Simulation summary

FrCs$_3$I$_4$ (Cmmm, no. 65) was studied in PET-MAD-S 1.6 (machine-learned potential), where its lowest ω$_{opt}$(Γ) (< 0 if imaginary) equals 17.24 cm^-1. KY$_2$F$_7$ (Cmmm, no. 65) (on the lattice of KSc2F7) was studied in r2SCAN, where its lowest ω$_{opt}$(Γ) (< 0 if imaginary) equals -182.3 cm^-1, its average high-frequency dielectric constant equals 2.221 and its long-wavelength index of refraction (isotropic average) equals 1.490. BiSbSeTe$_2$ (P2/m, no. 10) was studied in BEEF-vdW, where its lowest ω$_{opt}$(Γ) (< 0 if imaginary) equals 36.48 cm^-1. YNiCu (P$\bar{6}$m2, no. 187) was studied in BEEF-vdW, where its lowest ω$_{opt}$(Γ) (< 0 if imaginary) equals 115.1 cm^-1. VFeCoNi (Pmmm) was studied in PBEsol (remark: doubtful), where its lowest ω$_{opt}$(Γ) (< 0 if imaginary) equals 194.8 cm^-1. Within PBEsol, Ti3Ru (Immm) (+2% biaxial strain in the (001) plane, other dimensions held) is found to have a lowest ω$_{opt}$(Γ) (< 0 if imaginary) of 164.0 cm^-1. CuAlGe$_2$O$_6$ (R3, no. 146) (at 8 GPa) was studied in rigid-ion Morse (force field), where its lowest ω$_{opt}$(Γ) (< 0 if imaginary) equals 155.2 cm^-1. Within PET-OMat-S (machine-learned potential), Y$_3$Sb$_2$Te (P$\bar{3}$m1, no. 164) is found to have a lowest ω$_{opt}$(Γ) (< 0 if imaginary) of 75.28 cm^-1. Ga$_2$GeS (I$\bar{4}$2d, no. 122) (at 4 GPa) was studied in HSE06, where its lowest ω$_{opt}$(Γ) (< 0 if imaginary) equals 73.86 cm^-1. Within WC, NaAg2InCl6 (R3) is found to have a lowest ω$_{opt}$(Γ) (< 0 if imaginary) of 43.97 cm^-1. Within r2SCAN, GaAlAs2 (P3m1) (+0.5% biaxial strain in the (0001) plane) is found to have a lowest ω$_{opt}$(Γ) (< 0 if imaginary) of 65.01 cm^-1, an orientation-averaged phonon thermal conductivity at room temperature of 43.26 W/m-K, an in-plane (⊥ c) lattice thermal conductivity at room temperature of 46.82 W/m-K and an average κ$_L$ at room temperature (isotopically pure) of 44.13 W/m-K. Experimentally, unstrained Al0.5Ga0.5As (alloy, F-43m) has a thermal conductivity of 11 W/(m K) (alloy). TaNbMo$_6$ (P4/mmm, no. 123) (+2% biaxial strain in the (100) plane, other dimensions held) was studied in r2SCAN, where its lowest ω$_{opt}$(Γ) (< 0 if imaginary) equals 118.6 cm^-1.